Simulation summary

Crystal & Symmetry & Theory & Result \\
\hline
Lu$_2$ZnS$_4$ & Pnma & HSE & unit cell volume 644.3 Å³; number of formula units Z 4; volume per atom 23.01 Å³ \\
ZrRu$_2$Si & Fm$\bar{3}$m & vdW-DF-cx & unit cell volume 234.2 Å³; number of atoms in the cell 16 \\
Rh10SiGe5 & Pm & r²SCAN & unit cell volume 224.8 Å³; number of formula units Z 1 \\
CdGeSiO5 & C2/c & HSE & unit cell volume (32 atoms) 346.2 Å³; volume per atom 10.82 Å³ \\
Sr$_3$Au$_2$Sn & P4/mmm & PET-OMat-S (machine-learned potential) & unit cell volume (6 atoms) 179.8 Å³ \\
Bi2O2Te & I4/mmm & r²SCAN & unit cell volume 203.8 Å³; number of formula units Z 2; volume per atom 20.38 Å³ \\
Hg$_3$STe$_2$ & Imm2 & vdW-DF2 & unit cell volume (12 atoms) 443.9 Å³ \\
Cu$_2$FeCrO$_4$ & P2/m & r²SCAN+U & unit cell volume 89.28 Å³; number of atoms in the cell 8; volume per atom 11.16 Å³ \\